Computed values

Ag4Au3Zn4 (Imm2, No. 44) by r2SCAN -> average Bader volume of Ag 16.9 Å^3, average Bader volume of Au 19.8 Å^3, average Bader volume of Zn 13.1 Å^3
Li2Sr3Sc2O5S2 (I4/mmm, No. 139) by r2SCAN -> ρ_calc 3.86 g/cm^3, signed distance to the hull of all other phases (positive above) 58 meV per atom, cohesive energy of the solid 5.55 eV/atom
V4Pt5Zn (P4/mmm) by r2SCAN -> V 3d PDOS per atom integrated over occupied states 3.9, occupied V 3d band centre relative to EF -1.90 eV, Pt 5d PDOS per atom integrated over occupied states 8.9, occupied Pt 5d band centre relative to EF -4.21 eV, Zn 3d PDOS per atom integrated over occupied states 10, occupied Zn 3d band centre relative to EF -7.59 eV
CuTaVO6 (P1, No. 1) by HSE06 (remark: not the ground state) -> highest spin moment of any atom 0.752 Bohr magnetons